First-principles data

GaSr2SiAs (No. 11) by PET-OMat-S (machine-learned potential) => isotropic shear modulus μ (Hill approximation) 17.60 GPa, Hill Young's modulus EH 44.98 GPa, polycrystalline Poisson's ratio ν (Hill average) 0.278, longitudinal wave velocity of the polycrystalline aggregate 3.830 km/s, transverse acoustic velocity vT in polycrystalline form 2.124 km/s, θD^el 227.7 K
Ni4Co (No. 12) by MACE-MPA-0 (machine-learned potential) => isotropic shear modulus μ (Hill approximation) 103.2 GPa, Hill Young's modulus EH 267.1 GPa, polycrystalline Poisson's ratio ν (Hill average) 0.294, longitudinal wave velocity of the polycrystalline aggregate 6.300 km/s, transverse acoustic velocity vT in polycrystalline form 3.403 km/s, θD^el 509.3 K
SnNi6Sb (No. 187) by PET-OMat-S (machine-learned potential) => isotropic shear modulus μ (Hill approximation) 58.85 GPa, Hill Young's modulus EH 158.1 GPa, highest zone-center phonon frequency of the computed cell 259.2 1/cm, energy of mixing ΔE_mix (reference states: Ni3Sn and Ni3Sb, both in space group P63/mmc) -4.35 meV atom⁻¹, polycrystalline Poisson's ratio ν (Hill average) 0.343, longitudinal wave velocity of the polycrystalline aggregate 5.082 km/s
Ir2VMo (No. 123) by PET-OMat-S (machine-learned potential) => isotropic shear modulus μ (Hill approximation) 143.6 GPa, Hill Young's modulus EH 366.5 GPa, elastic stiffness c11 526.5 GPa, elastic stiffness c12 92.46 GPa, elastic stiffness c13 198.3 GPa, elastic stiffness c33 427.3 GPa
Si4GeSn3 (Cmm2) by GFN1-xTB (tight binding) (remark: doubtful: this method may have relaxed the cell to another structure than the given one) => isotropic shear modulus μ (Hill approximation) 24.37 GPa, Hill Young's modulus EH 65.29 GPa
CsAgSe (Cmcm) by r2SCAN meta-GGA => isotropic shear modulus μ (Hill approximation) 5.72 GPa, Hill Young's modulus EH 15.16 GPa, polycrystalline Poisson's ratio ν (Hill average) 0.324, longitudinal wave velocity of the polycrystalline aggregate 2.238 km/s, transverse acoustic velocity vT in polycrystalline form 1.142 km/s
AlB2As2Sb (No. 156) by DFT (PBEsol) => isotropic shear modulus μ (Hill approximation) 66.68 GPa, Hill Young's modulus EH 162.2 GPa, polycrystalline Poisson's ratio ν (Hill average) 0.216, longitudinal wave velocity of the polycrystalline aggregate 6.124 km/s, transverse acoustic velocity vT in polycrystalline form 3.686 km/s, θD^el 462.6 K
Ni4AgPtFe2 (No. 123) by EAM (force field) => isotropic shear modulus μ (Hill approximation) 46.49 GPa, Hill Young's modulus EH 124.8 GPa, elastic stiffness c11 165.9 GPa, elastic stiffness c12 123.8 GPa, elastic stiffness c13 111.9 GPa, elastic stiffness c33 160.2 GPa
Ni4ScHfSi4 (No. 65) by PET-OMAD-S (machine-learned potential) => isotropic shear modulus μ (Hill approximation) 63.84 GPa, Hill Young's modulus EH 169.3 GPa, highest zone-center phonon frequency of the computed cell 501.1 1/cm, energy of mixing ΔE_mix (reference states: ScNi2Si2 and HfNi2Si2, both in space group I4/mmm) -2.340 meV atom⁻¹, polycrystalline Poisson's ratio ν (Hill average) 0.326, longitudinal wave velocity of the polycrystalline aggregate 5.914 km/s
PbZnCuAgSe4 (No. 82) by PET-OMat-S (machine-learned potential) => isotropic shear modulus μ (Hill approximation) 14.53 GPa, Hill Young's modulus EH 39.63 GPa, elastic stiffness c11 60.37 GPa, elastic stiffness c12 43.15 GPa, elastic stiffness c13 42.33 GPa, elastic stiffness c33 58.33 GPa
AlPt2Ti2Sb (No. 122) by DFT (PBEsol) => isotropic shear modulus μ (Hill approximation) 62.77 GPa, Hill Young's modulus EH 165.4 GPa, elastic stiffness c11 216.8 GPa, elastic stiffness c12 120.3 GPa, elastic stiffness c13 117.6 GPa
Y2Ba2O5 (No. 46) by MACE-MPA-0 (machine-learned potential) => isotropic shear modulus μ (Hill approximation) 37.65 GPa, Hill Young's modulus EH 98.23 GPa, highest zone-center phonon frequency of the computed cell 605.0 1/cm, polycrystalline Poisson's ratio ν (Hill average) 0.305, longitudinal wave velocity of the polycrystalline aggregate 5.124 km/s, transverse acoustic velocity vT in polycrystalline form 2.716 km/s
Cu6LiGe (No. 187) by MACE-MPA-0 (machine-learned potential) => isotropic shear modulus μ (Hill approximation) 28.83 GPa, Hill Young's modulus EH 79.31 GPa, elastic stiffness c11 147.5 GPa, elastic stiffness c12 105.1 GPa, elastic stiffness c13 66.19 GPa, elastic stiffness c33 186.7 GPa
In4PAs2Sb (No. 111) by r2SCAN meta-GGA => isotropic shear modulus μ (Hill approximation) 26.95 GPa, Hill Young's modulus EH 69.39 GPa, elastic stiffness c11 78.19 GPa, elastic stiffness c12 41.95 GPa, elastic stiffness c13 42.48 GPa, elastic stiffness c33 78.94 GPa
HfTaNbN3 (P3m1) by PET-OMat-S (machine-learned potential) => isotropic shear modulus μ (Hill approximation) 83.36 GPa, Hill Young's modulus EH 228.1 GPa, elastic stiffness c11 404.4 GPa, elastic stiffness c12 200.3 GPa, elastic stiffness c13 267.2 GPa, elastic stiffness c33 324.7 GPa
Zn2Pd3O8 (No. 12) by MACE-MPA-0 (machine-learned potential) => isotropic shear modulus μ (Hill approximation) 37.35 GPa, Hill Young's modulus EH 101.7 GPa, polycrystalline Poisson's ratio ν (Hill average) 0.362, longitudinal wave velocity of the polycrystalline aggregate 5.239 km/s, transverse acoustic velocity vT in polycrystalline form 2.440 km/s, θD^el 359.6 K
Rh2AgIr4 (No. 38) by PET-OMat-S (machine-learned potential) => isotropic shear modulus μ (Hill approximation) 120.3 GPa, Hill Young's modulus EH 310.2 GPa, highest zone-center phonon frequency of the computed cell 210.7 1/cm, energy of mixing ΔE_mix (reference states: Ir4Rh3 and Ir4Ag3, both in space group I4/mmm) 109.5 meV atom⁻¹, polycrystalline Poisson's ratio ν (Hill average) 0.289, longitudinal wave velocity of the polycrystalline aggregate 4.835 km/s
Ge2Bi2TeSe5 (No. 8) by rVV10 => isotropic shear modulus μ (Hill approximation) 13.13 GPa, Hill Young's modulus EH 34.10 GPa, highest zone-center phonon frequency of the computed cell 289.4 1/cm, energy of mixing ΔE_mix (reference states: GeBiTe3 and GeBiSe3, both in space group P-31m) 2.609 meV atom⁻¹, polycrystalline Poisson's ratio ν (Hill average) 0.298
CaCdSi (P63/mmc) by PET-OMat-S (machine-learned potential) => isotropic shear modulus μ (Hill approximation) 38.88 GPa, Hill Young's modulus EH 91.72 GPa, elastic stiffness c11 127.9 GPa, elastic stiffness c12 43.41 GPa, elastic stiffness c13 21.94 GPa, elastic stiffness c33 50.99 GPa
GaAuTe2 (No. 122) by DFT-LDA => isotropic shear modulus μ (Hill approximation) 18.80 GPa, Hill Young's modulus EH 51.16 GPa, elastic stiffness c11 78.06 GPa, elastic stiffness c12 55.24 GPa, elastic stiffness c13 52.84 GPa, elastic stiffness c33 72.66 GPa
Al5P4Sb (No. 160) by PET-MAD-S 1.6 (machine-learned potential) => isotropic shear modulus μ (Hill approximation) 40.26 GPa, Hill Young's modulus EH 101.9 GPa, elastic stiffness c11 129.2 GPa, elastic stiffness c12 45.44 GPa, elastic stiffness c13 38.23 GPa, elastic stiffness c33 151.6 GPa
WLaN2 (No. 123) by PET-OMat-S (machine-learned potential) => isotropic shear modulus μ (Hill approximation) 119.9 GPa, Hill Young's modulus EH 290.9 GPa, elastic stiffness c11 535.6 GPa, elastic stiffness c12 105.5 GPa, elastic stiffness c13 89.17 GPa, elastic stiffness c33 153.0 GPa
MoCrCN (No. 164) by PET-OMat-S (machine-learned potential) => isotropic shear modulus μ (Hill approximation) 251.0 GPa, Hill Young's modulus EH 611.4 GPa, elastic stiffness c11 616.5 GPa, elastic stiffness c12 191.4 GPa, elastic stiffness c13 201.2 GPa, elastic stiffness c33 866.2 GPa
Ga2NbTiAs2 (No. 99) by PET-OMAD-S (machine-learned potential) => isotropic shear modulus μ (Hill approximation) 59.77 GPa, Hill Young's modulus EH 153.8 GPa, elastic stiffness c11 181.4 GPa, elastic stiffness c12 104.4 GPa, elastic stiffness c13 75.98 GPa, elastic stiffness c33 204.8 GPa